Calculated properties

* tetragonal copper indium phosphide Cu5InP (P4/mmm, #123): DFT (r2SCAN) compression modulus 128 GPa
* cubic MgRhAgIn intermetallic (F-43m, #216): DFT (r2SCAN) plasma frequency 6.99 eV, square root of the mean-square Fermi velocity 8.69 ×10⁵ m/s, ρ0 × λ 9.06 ×10⁻¹⁶ Ω m²
* tetragonal La5InGa4 intermetallic (P4/mmm, #123): DFT (r2SCAN) plasma frequency 3.32 eV, square root of the mean-square Fermi velocity 4.96 ×10⁵ m/s, ρ0 × λ 28.7 ×10⁻¹⁶ Ω m², lowest Drude plasma frequency 2.94 eV, maximum plasma frequency 3.49 eV, product of resistivity and electron mean free path along the most favourable axis 24.9 ×10⁻¹⁶ Ω m²
* cubic Mg3Fe2Ga intermetallic (Fd-3m, #227): DFT (r2SCAN) ⟨q_Bader⟩(Mg) 1.33 e, ⟨q_Bader⟩(Fe) -1.53 e, ⟨q_Bader⟩(Ga) -0.93 e
* rhombohedral scandium chromium oxide Sc3CrO6 (R-3, #148), T = 300 K: r2SCAN+U median mean free path of heat-carrying phonons 62 nm, median heat-carrier speed 4.4 km/s, median τ of heat-carrying phonons 13 ps
* Sr3Ti2HfO9 (P-3m1): DFT-PBEsol (remark: doubtful) hole effective mass (harmonic mean over directions) 1.180 m_0
* orthorhombic Ba2Cu2In intermetallic (Cmmm, #65): DFT (r2SCAN) electric field gradient (EFG) Vzz at barium nuclei -4.79 ×10²¹ V/m², η of the EFG at Ba 0.28, modulus of the barium nuclear quadrupole coupling e²Qq/h 27.3 MHz, highest Ba NQR frequency 13.8 MHz, electric field gradient (EFG) Vzz at copper nuclei 5.45 ×10²¹ V/m², η of the EFG at Cu 0.14
* cubic Tb2RhIr intermetallic (Fm-3m, #225): DFT (r2SCAN) ΔEf -0.93 eV atom⁻¹
* V4Rh4ZnIn3 (I4mm): DFT-PBEsol ΔEf -0.28 eV atom⁻¹
* monoclinic barium indium germanide Ba2In3Ge (Cm, #8): DFT (r2SCAN) CIELAB lightness L* 77, CIELAB a* 0.00, CIELAB b* -3, metric chroma C*ab 3
* double perovskite ReCaBa2O6 (Fm-3m, #225): DFT (r2SCAN) DOS at the Fermi level (SOC included) 0.31 per eV per atom
* orthorhombic rubidium palladium sulfide Rb2Pd3S4 (Fmmm, #69), H in an interstitial position: r2SCAN, against HSE06's band edges EC − ED 0.93 eV, deepest defect transition level, from the nearer of the VBM and CBM 0.93 eV, H⁺ interstitial formation energy at the top of the valence band (chemical potential from H2 gas) 0.52 eV
* rhombohedral Ra2TeS (R-3m, #166): r2SCAN+rVV10 electric field gradient (EFG) Vzz at radium nuclei 1.69 ×10²¹ V/m², η of the EFG at Ra 0.00, electric field gradient (EFG) Vzz at tellurium nuclei 3.97 ×10²¹ V/m², η of the EFG at Te 0.00, electric field gradient (EFG) Vzz at sulfur nuclei -0.77 ×10²¹ V/m², η of the EFG at S 0.00
* tetragonal lead copper gold oxide Pb2CuAuO4 (P4/mmm, #123), keeping the Ba2CuAuO4 lattice: hybrid DFT (HSE06) lowest zone-center optical phonon frequency (negative if imaginary) -115.4 cm-1
* monoclinic tantalum niobium oxide Ta12NbO33 (C2, #5): DFT (r2SCAN) Ta 5d electron count per atom (filled states) 2.3, occupied Ta 5d band centre relative to EF -3.79 eV, Nb 4d electron count per atom (filled states) 2.6, occupied Nb 4d band centre relative to EF -3.40 eV, O 2p electron count per atom (filled states) 4.9, occupied O 2p band centre relative to EF -2.49 eV
* tetragonal potassium magnesium zinc fluoride K2MgZnF6 (P4/mmm, #123): DFT (r2SCAN) electron effective mass m* 0.55 m_0
* wurtzite gallium mononitride, Zn atom occupying a Ga lattice site next to a C atom occupying a Ga lattice site: hybrid DFT (HSE06) pair binding energy (positive = bound) for C_Ga^{•} + Zn_Ga^{×} → (C_Ga–Zn_Ga)^{•} 1.30 eV, pair binding energy (positive = bound) for C_Ga^{•} + Zn_Ga′ → (C_Ga–Zn_Ga)^{×} 0.65 eV
* tetragonal strontium copper aluminum germanide Sr2Cu4AlGe3 (P-4m2, #115): DFT (r2SCAN) Re(ε) at 633 nm -5.6, ε2 at 633 nm 10
* trigonal barium iron tin oxide Ba3FeSn2O9 (P-3m1, #164): r2SCAN+U shear modulus G 82.7 GPa, Young's modulus (Y) 210 GPa, Poisson's coefficient ν 0.27, density ρ 6.92 g/cm3, bulk modulus under hydrostatic loading 149 GPa, Ranganathan–Ostoja-Starzewski anisotropy index 0.30
* monoclinic mercury gallium aluminum chloride Hg2GaAlCl4 (Cm, #8): DFT-PBEsol (remark: doubtful) computed bandgap 0.87 eV
* monoclinic beryllium zinc cadmium selenide Be2ZnCdSe4 (Pm, #6): r2SCAN+D3(BJ)-ATM total (electronic + ionic) dielectric constant 8.9
* Mg14CuZn (P-6m2): DFT (r2SCAN) 450 nm reflectance 90 %, 550 nm reflectance 90 %, 633 nm reflectance 89 %, 650 nm reflectance 89 %
* monoclinic sodium lanthanum plutonium selenide Na3La2PuSe6 (C2/m, #12): r2SCAN+rVV10 ΔEf -1.93 eV atom⁻¹
* tetragonal Mg2TeSe (I-42d, #122), T = 300 K: r2SCAN+rVV10 cubic-to-harmonic force ratio in percent at classical thermal displacements 22, percent of heat-carrying phonon scattering due to four-phonon processes 14, tunnelling contribution as a percentage of thermal conductivity 1